Computed values

rhombohedral HgMg4S5 (R3m, #160), substitutional Nd impurity at the Hg site (Nd_Hg), at the allowed chemical potentials that minimize its formation energy | r2SCAN with HSE06 band edges (remark: further charges may be stable) | defect formation energy at mid-gap 1.22 eV
tetragonal SnGa4Sb2Se (I-42m, #121), Se vacancy (V_Se), at the allowed chemical potentials that minimize its formation energy | r2SCAN+rVV10 with HSE06 band edges | defect formation energy at mid-gap 1.93 eV
orthorhombic Ba5Se4S (Immm, #71), substitutional Pr impurity at the Ba site (Pr_Ba), at (0, 0, 0) on Wyckoff site 2a, growth optimized to form this defect | r2SCAN+rVV10 with HSE06 band edges | defect formation energy at mid-gap -0.75 eV
triclinic ZnBaP2O7 (P-1, #2), substitutional Cl impurity at the O site (Cl_O), Wyckoff 2i, x = 0.3, y = 0.65, z = 0.43, growth conditions giving the defect its lowest formation energy | r2SCAN with HSE06 band edges | defect formation energy at mid-gap 1.92 eV
monoclinic C8H8O2 (P21/c, #14), substitutional F impurity at the O site (F_O), Wyckoff position 4e at (0.11, 0.05, 0.87), chemical potentials fixed by the host's decomposition products | r2SCAN+rVV10 with HSE06 band edges | defect formation energy at mid-gap 1.55 eV
triclinic Hf3Lu4O12 (P-1, #2), substitutional Zr impurity at the Lu site (Zr_Lu), Wyckoff 2i, x = 0.39, y = 0.7, z = 0.87, growth conditions giving the defect its lowest formation energy | r2SCAN with HSE06 band edges (remark: further charges may be stable) | defect formation energy at mid-gap -1.29 eV
hexagonal MoTe2 (P-6m2, #187), antisite Te on the Mo sublattice (Te_Mo), 2h site at (1/3, 2/3, 0.32), under growth conditions most favorable to the defect | r2SCAN+rVV10 with HSE06 band edges | defect formation energy at mid-gap 3.11 eV
tetragonal Sr3BN3 (P4/mmm, #123), N vacancy (V_N), 1c site (0.5, 0.5, 0), most favorable growth conditions for this defect | r2SCAN with HSE06 band edges (remark: further charges may be stable) | defect formation energy at mid-gap 0.07 eV
diamond (C), Li interstitial defect (Li_i), at the allowed chemical potentials that minimize its formation energy | r2SCAN with HSE06 band edges (remark: further charges may be stable) | defect formation energy at mid-gap 6.92 eV
hexagonal CuDy3GeSe7 (P63, #173), substitutional N impurity at the Se site (N_Se), 6c site (0.09, 0.57, 0.75), most favorable growth conditions for this defect | r2SCAN with HSE06 band edges (remark: further charges may be stable) | defect formation energy at mid-gap 2.25 eV
triclinic Pb2B2O5 (P1, #1), substitutional F impurity at the O site (F_O), at (0.9, 0.43, 0.41) on Wyckoff site 1a, growth optimized to form this defect | r2SCAN with HSE06 band edges (remark: further charges may be stable) | defect formation energy at mid-gap -0.22 eV
monoclinic InLi4AsO6 (C2, #5), substitutional Sn impurity at the In site (Sn_In), at the allowed chemical potentials that minimize its formation energy | r2SCAN with HSE06 band edges | defect formation energy at mid-gap -0.24 eV